First-principles data

BEEF-vdW predicts that CdLi$_{2}$S$_{2}$Se$_{2}$Si (Fmm2) has a cell volume V of 727.2 Å³ and a number of formula units Z of 4. PET-MAD-S 1.6 (machine-learned potential) predicts that LiSnGaF6 (P312) has a cell volume V of 118.8 Å³ and a number of atoms in the cell of 9. GGA-PBEsol gives Cd$_{2}$SSn$_{2}$Te$_{3}$ (Pmmm) a cell volume V (8 atoms) of 215.3 Å³ and a volume per atom of 26.91 Å³. r²SCAN gives Li8Cu5O10 (Cm) a cell volume V of 447.6 Å³ and a number of atoms in the cell of 46. r²SCAN predicts that alpha-Ga$_{4}$GeO$_{8}$ has a cell volume V of 282.1 Å³, a number of atoms in the cell of 26 and a volume per atom of 10.85 Å³. GGA-PBEsol gives HgMgZn$_{2}$ (Fm$\bar{3}$m) a cell volume V of 280.7 Å³, a number of formula units Z of 4 and a volume per atom of 17.54 Å³. r²SCAN predicts that Al$_{3}$ReZr$_{2}$ (P6$_{3}$/mmc) has a cell volume V of 208.8 Å³ and a number of atoms in the cell of 12. r²SCAN gives AgPSeTe (R3m) a cell volume V (hexagonal axes) of 331.4 Å³ and a number of formula units Z of 3. GGA-PBEsol predicts that FeSi-type RuSi (P213) has a cell volume V of 103.2 Å³, a number of formula units Z of 4 and a volume per atom of 12.90 Å³. GGA-PBEsol predicts that CrMoN$_{3}$Zr (Imm2) has a cell volume V of 121.0 Å³, a number of formula units Z of 2 and a volume per atom of 10.08 Å³. HSE predicts that AlAsO$_{4}$ (aluminum orthoarsenate) (Cmmm) has a cell volume V (12 atoms) of 107.0 Å³ and a volume per atom of 8.916 Å³. r²SCAN predicts that In$_{2}$OY$_{4}$ (P2$_{1}$/m) has a cell volume V of 370.3 Å³ and a number of atoms in the cell of 14. GGA-PBE predicts that Al$_{2}$Ru$_{3}$Sc (P$\bar{3}$m1) has a cell volume V (Z = 1) of 87.37 Å³. r2SCAN+SOC predicts that La$_{2}$SbTe (R$\bar{3}$m) has a cell volume V (hexagonal axes) of 418.1 Å³ and a number of atoms in the cell of 12. r²SCAN predicts that 1T-nickel ditelluride (P$\bar{3}$m1) has a cell volume V (Z = 1) of 70.08 Å³. GGA-PBE gives marcasite-type ruthenium diantimonide a cell volume V of 134.1 Å³ and a number of formula units Z of 2.